1. AlAuMn2 (P4/mmm): LDA net moment 0.00 μB/formula unit
2. ThTl2Te3 (C2/m): r²SCAN net moment 0.00 μB/formula unit
3. Y3Cu3Sb4 (I-43d): r2SCAN+rVV10 net moment 0.00 μB/formula unit
4. rutile MoO2 (P42/mnm): SCAN net moment 2.00 μB/formula unit
5. Sn2Bi2Te2S3 (P-3m1): r2SCAN+rVV10 net moment 0.00 μB/formula unit
6. NiPb2SrO6 (R3): r2SCAN+U net moment 0.00 μB/formula unit
7. SrBaNH (R-3m): r2SCAN+rVV10 net moment 0.00 μB/formula unit
8. Cd9Au2La (I41/amd): r²SCAN net moment 0.00 μB/formula unit
9. Hf9C8O2 (R-3m): PBEsol net moment 0.00 μB/formula unit
10. Cr4HfSn5O15 (Cm): r²SCAN (remark: another spin order may be lower) net moment 10.0 μB/formula unit
11. MnY3Na3S8 (R-3m): r²SCAN net moment 0.00 μB/formula unit
12. AlIrFeTa (F-43m): r²SCAN net moment 0.00 μB/formula unit
13. Zr15CrO32 (P1): r2SCAN0 (remark: the magnetic order is undecided) net moment 2.00 μB/formula unit
14. IBrCl (P21/c): r2SCAN+rVV10 net moment 0.00 μB/formula unit
15. RbNiS2O8 (P-3): r2SCAN+U net moment 0.00 μB/formula unit
16. FrMnFeF6 (Imma): r2SCAN+U net moment 0.00 μB/formula unit
17. CoIn4 (Im-3m): MS0 net moment 1.20 μB/formula unit
18. Cr2S3 (P-3): r²SCAN net moment 1.5 μB/formula unit
19. Pt3Co5Pd2 (P3m1): AM05 (remark: another spin order may be lower) net moment 10.75 μB/formula unit
20. V2C (P-3m1): PBEsol net moment 0.00 μB/formula unit
21. Ti2Hf5B2 (C2/m): r²SCAN net moment 0.00 μB/formula unit
22. Ta2HfB7 (C2/m): r²SCAN net moment 0.00 μB/formula unit
23. Zn24Cd8OTe31 (R3m): r²SCAN net moment 0.00 μB/formula unit